Calculated properties

According to r2SCAN, SrRu2AsP (I4mm) has an absorption of a small sphere in water (400 to 700 nm) of 17 μm²/μm³ and an absorption of a small sphere in water (700 to 1350 nm) of 6.6 μm²/μm³.